DFT results

## BaZr(BO₃)₂ [R3̄m]
DFT-r2SCAN results
unit-cell volume (hexagonal axes): 393.3 Å³
number of formula units Z: 3

## SnGe [P6₃mc]
HSE06+D3 results
unit-cell volume: 110.5 Å³
number of formula units Z: 2
volume per atom: 27.63 Å³

## BaMgAgGa [R3m]
DFT-PBEsol results
unit-cell volume (hexagonal axes, 12 atoms): 328.8 Å³

## WMoS₂Se₂ [P6̄m2]
GFN1-xTB (tight binding) results
unit-cell volume: 109.2 Å³
number of formula units Z: 1

## CsCl-type AuY
DFT-r2SCAN results
unit-cell volume: 46.18 Å³
number of atoms in the cell: 2

## RbTlMg3Te4 [P2]
r²SCAN+rVV10 results
unit-cell volume: 308.7 Å³
number of formula units Z: 1

## MgSe₂ [P6₃/mmc]
DFT-PBEsol results
unit-cell volume: 147.1 Å³
number of formula units Z: 2
volume per atom: 24.52 Å³

## C10H6CdN10O6 [C2/c]
r²SCAN+rVV10 results
unit-cell volume: 1467 Å³
number of atoms in the cell: 132

## Al₃P₂As [P3m1]
SevenNet-0 (machine-learned potential) results
unit-cell volume (Z = 1): 129.8 Å³

## CsCl-type ThSe
DFT-PBEsol results
unit-cell volume: 46.87 Å³
number of atoms in the cell: 2

## Cs₂TcBr₄Cl [P4/mmm]
r²SCAN+rVV10 results
unit-cell volume (8 atoms): 287.7 Å³

## Ti₂IrAl₈ [P4/mmm]
DFT-r2SCAN results
unit-cell volume (11 atoms): 175.5 Å³

## AgAu₂Sn [F4̄3m]
DFT-r2SCAN results
unit-cell volume: 305.9 Å³
number of atoms in the cell: 16

## Na₂Cr₂GeO₆ [C2]
DFT-PBE results
unit-cell volume: 249.3 Å³
number of atoms in the cell: 22

## NaMnC [P4/nmm]
DFT-r2SCAN results
unit-cell volume: 78.48 Å³
number of formula units Z: 2

## Nb4Pb4C5Ge3 [P3m1]
rev-vdW-DF2 results
unit-cell volume (16 atoms): 317.0 Å³
volume per atom: 19.81 Å³

## half-Heusler NbRuSb
PET-OMAD-S (machine-learned potential) results
unit-cell volume: 229.5 Å³
number of atoms in the cell: 12

## IrGe [F-43m]
vdW-DF2 results
unit-cell volume (8 atoms): 184.4 Å³

## TaGe₂ [Fddd]
DFT-r2SCAN results
unit-cell volume (24 atoms): 388.5 Å³

## rhombohedral PbZrO₃ [R3m]
DFT-PBEsol results
unit-cell volume (hexagonal axes, 15 atoms): 217.8 Å³

## SnGe₂N₄ [Imma]
DFT-PBE results
unit-cell volume: 319.1 Å³
number of atoms in the cell: 28

## TiNi₇ [P6̄m2]
MS-B86bl results
unit-cell volume: 87.81 Å³
number of atoms in the cell: 8

## 1T-VS₂
r²SCAN+rVV10 results
unit-cell volume (Z = 1): 52.80 Å³

## PtAg₂Au₃ [P4mm]
EAM (force field) results
unit-cell volume (6 atoms): 99.19 Å³

## HgAl₄As₄Se [R3m]
PET-OMat-S (machine-learned potential) results
unit-cell volume (hexagonal axes): 740.8 Å³
number of atoms in the cell: 30

## Mg₂Y₆GaSi₃ [I4mm]
DFT-PBEsol results
unit-cell volume: 546.8 Å³
number of atoms in the cell: 24

## CuWSe₄ [P2/c]
DFT-r2SCAN results
unit-cell volume: 255.4 Å³
number of formula units Z: 2
volume per atom: 21.28 Å³

## CsHgAlCl₆ [P312]
DFT-PBEsol results
unit-cell volume: 282.8 Å³
number of atoms in the cell: 9

## K₂PtI₃Br [Amm2]
DFT-PBEsol results
unit-cell volume (14 atoms): 542.9 Å³

## AlIn2Si3C3N3 [P31m]
MACE-MPA-0+D3(BJ) (machine-learned potential) results
unit-cell volume: 140.7 Å³
number of formula units Z: 1

## WAl [Pm3̄m]
DFT-r2SCAN results
unit-cell volume (Z = 1): 30.22 Å³

## Ca₂MnSbO₆ [C2/m]
DFT-HSE06 results
remark: not the ground state
unit-cell volume (20 atoms): 236.3 Å³